DFT results

## Ta$_{3}$P$_{6}$TeO$_{24}$ (No. 146)
r2SCAN meta-GGA results
vibrational entropy at 50 K: 61 J/(mol K)
vibrational entropy at 100 K: 180 J/(mol K)
vibrational entropy at 200 K: 415 J/(mol K)
vibrational entropy at 298 K: 612 J/(mol K)
vibrational entropy at 600 K: 1068 J/(mol K)
vibrational entropy at 1000 K: 1462 J/(mol K)

## Mg$_{4}$CdS$_{5}$ (No. 156)
r2SCAN meta-GGA results
vibrational entropy at 50 K: 29 J/(mol K)
vibrational entropy at 100 K: 84 J/(mol K)
vibrational entropy at 200 K: 192 J/(mol K)
vibrational entropy at 298 K: 276 J/(mol K)
vibrational entropy at 600 K: 439 J/(mol K)
vibrational entropy at 1000 K: 564 J/(mol K)

## Cs3LaY2S6 (C2/m)
r²SCAN+rVV10 results
vibrational entropy at 50 K: 66 J/(mol K)
vibrational entropy at 100 K: 172 J/(mol K)
vibrational entropy at 200 K: 335 J/(mol K)
vibrational entropy at 298 K: 445 J/(mol K)
vibrational entropy at 600 K: 648 J/(mol K)
vibrational entropy at 1000 K: 800 J/(mol K)

## zinc-blende ZnS (No. 216)
r2SCAN meta-GGA results
vibrational entropy at 50 K: 5.8 J/(mol K)
vibrational entropy at 100 K: 18.2 J/(mol K)
vibrational entropy at 200 K: 41.2 J/(mol K)
vibrational entropy at 298 K: 58.4 J/(mol K)
vibrational entropy at 600 K: 91.2 J/(mol K)
vibrational entropy at 1000 K: 116.4 J/(mol K)
experimental value: standard entropy 57.7 J/(mol K) (cubic, 298 K)

## Ca$_{5}$CoO$_{6}$ (No. 12)
r²SCAN+U results
vibrational entropy at 50 K: 8 J/(mol K)
vibrational entropy at 100 K: 49 J/(mol K)
vibrational entropy at 200 K: 158 J/(mol K)
vibrational entropy at 298 K: 250 J/(mol K)
vibrational entropy at 600 K: 440 J/(mol K)
vibrational entropy at 1000 K: 588 J/(mol K)

## SrMnOSe (No. 11)
r2SCAN meta-GGA results
vibrational entropy at 50 K: 16.8 J/(mol K)
vibrational entropy at 100 K: 47.2 J/(mol K)
vibrational entropy at 200 K: 96.0 J/(mol K)
vibrational entropy at 298 K: 130.4 J/(mol K)
vibrational entropy at 600 K: 196.0 J/(mol K)
vibrational entropy at 1000 K: 246.0 J/(mol K)

## CsSbO(OH)4 (P-1)
r2SCAN meta-GGA results
vibrational entropy at 50 K: 29 J/(mol K)
vibrational entropy at 100 K: 68 J/(mol K)
vibrational entropy at 200 K: 138 J/(mol K)
vibrational entropy at 298 K: 196 J/(mol K)
vibrational entropy at 600 K: 328 J/(mol K)
vibrational entropy at 1000 K: 441 J/(mol K)

## MoSbOF9 (P21/c)
r²SCAN+rVV10 results
vibrational entropy at 50 K: 44 J/(mol K)
vibrational entropy at 100 K: 109 J/(mol K)
vibrational entropy at 200 K: 223 J/(mol K)
vibrational entropy at 298 K: 310 J/(mol K)
vibrational entropy at 600 K: 491 J/(mol K)
vibrational entropy at 1000 K: 637 J/(mol K)

## MgCdZn2S4 (I-42m)
r2SCAN meta-GGA results
vibrational entropy at 50 K: 28.0 J/(mol K)
vibrational entropy at 100 K: 79.2 J/(mol K)
vibrational entropy at 200 K: 172.0 J/(mol K)
vibrational entropy at 298 K: 240.0 J/(mol K)
vibrational entropy at 600 K: 372.0 J/(mol K)
vibrational entropy at 1000 K: 472.0 J/(mol K)

## CuCN$_{2}$ (No. 63)
r²SCAN+rVV10 results
vibrational entropy at 50 K: 6.4 J/(mol K)
vibrational entropy at 100 K: 20.8 J/(mol K)
vibrational entropy at 200 K: 50.0 J/(mol K)
vibrational entropy at 298 K: 74.4 J/(mol K)
vibrational entropy at 600 K: 127.2 J/(mol K)
vibrational entropy at 1000 K: 172.0 J/(mol K)

## BiRuTe (No. 14)
r2SCAN meta-GGA results
vibrational entropy at 50 K: 12.0 J/(mol K)
vibrational entropy at 100 K: 39.0 J/(mol K)
vibrational entropy at 200 K: 81.0 J/(mol K)
vibrational entropy at 298 K: 108.9 J/(mol K)
vibrational entropy at 600 K: 159.9 J/(mol K)
vibrational entropy at 1000 K: 197.7 J/(mol K)

## Zn$_{2}$MnSe$_{3}$ (No. 9)
r2SCAN meta-GGA results
vibrational entropy at 50 K: 30.0 J/(mol K)
vibrational entropy at 100 K: 81.6 J/(mol K)
vibrational entropy at 200 K: 164.4 J/(mol K)
vibrational entropy at 298 K: 219.6 J/(mol K)
vibrational entropy at 600 K: 321.0 J/(mol K)
vibrational entropy at 1000 K: 397.2 J/(mol K)

## La$_{2}$Fe$_{2}$O$_{3}$S$_{2}$ (No. 139)
r2SCAN meta-GGA results
vibrational entropy at 50 K: 21.6 J/(mol K)
vibrational entropy at 100 K: 75.6 J/(mol K)
vibrational entropy at 200 K: 175.5 J/(mol K)
vibrational entropy at 298 K: 250.2 J/(mol K)
vibrational entropy at 600 K: 396.0 J/(mol K)
vibrational entropy at 1000 K: 508.5 J/(mol K)

## SrRh$_{2}$(P$_{2}$O$_{7}$)$_{2}$ (No. 2)
r2SCAN meta-GGA results
vibrational entropy at 100 K: 82 J/(mol K)
vibrational entropy at 200 K: 212 J/(mol K)
vibrational entropy at 298 K: 330 J/(mol K)
vibrational entropy at 600 K: 605 J/(mol K)
vibrational entropy at 1000 K: 846 J/(mol K)

## Ti(PO$_{4}$)F (No. 15)
r2SCAN meta-GGA results
vibrational entropy at 50 K: 5.6 J/(mol K)
vibrational entropy at 100 K: 23.8 J/(mol K)
vibrational entropy at 200 K: 69.3 J/(mol K)
vibrational entropy at 298 K: 110.6 J/(mol K)
vibrational entropy at 600 K: 205.8 J/(mol K)
vibrational entropy at 1000 K: 287.0 J/(mol K)

## 6H-perovskite Ba$_{3}$ZnRu$_{2}$O$_{9}$
r2SCAN meta-GGA results
vibrational entropy at 50 K: 32 J/(mol K)
vibrational entropy at 100 K: 108 J/(mol K)
vibrational entropy at 200 K: 252 J/(mol K)
vibrational entropy at 298 K: 364 J/(mol K)
vibrational entropy at 600 K: 598 J/(mol K)
vibrational entropy at 1000 K: 783 J/(mol K)